First-principles data

When Zr2N2S (P-3m1, trigonal) is calculated with r²SCAN, the unit-cell volume is 73.03 Å³, the number of atoms in the cell is 5 and the volume per atom is 14.61 Å³.
We ran r²SCAN on Cs2LiIrBr6 (P-3m1, trigonal) and found that its unit-cell volume is 319.7 Å³ and its number of formula units Z is 1.
When Sr3Zr2O6 (Cmc21, orthorhombic) is calculated with r²SCAN, the unit-cell volume (44 atoms) is 711.5 Å³.
When Sr2HfPbO6 (Fm-3m, cubic) is calculated with DFT-LDA, the unit-cell volume (Z = 4) is 558.4 Å³ and the volume per atom is 13.96 Å³.
We ran r²SCAN on CuNiSe2 (P-1) and found that its unit-cell volume is 143.8 Å³, its number of formula units Z is 2 and its volume per atom is 17.98 Å³.
We ran HSE06+D3 on sulvanite copper niobium selenide (P-43m, cubic) and found that its unit-cell volume is 171.8 Å³ and its number of atoms in the cell is 8.
We ran PET-MAD-S 1.6 (machine-learned potential) on B2 ScAg (Pm-3m, cubic) and found that its unit-cell volume (Z = 1) is 40.09 Å³.
When LiCuH2 (I-42d, tetragonal) is calculated with GGA-PBE, the unit-cell volume is 136.8 Å³, the number of formula units Z is 4 and the volume per atom is 8.548 Å³.
We ran r²SCAN+U on MgVO2 (P4/mmm, tetragonal) and found that its unit-cell volume is 39.04 Å³ and its number of formula units Z is 1.
We ran r²SCAN on Cs2Be2Br5Cl (Cm) and found that its unit-cell volume (20 atoms) is 664.4 Å³ and its volume per atom is 33.22 Å³.
We ran r²SCAN on TaW2Tc (I-4, tetragonal) and found that its unit-cell volume (32 atoms) is 510.7 Å³.
When CsRbSe (F-43m) is calculated with DFT-LDA, the unit-cell volume (Z = 4) is 507.3 Å³.